DFT results

With DFT-r2SCAN, we obtain for cubic Ac$_2$Sn$_2$O$_7$ (space group Fd-3m, no. 227) a formation energy of -2.76 eV atom⁻¹. Calculations on orthorhombic ScHf$_3$Co$_4$ (space group Pmmm, no. 47) with DFT-r2SCAN yield a B$_0$ of 142 GPa.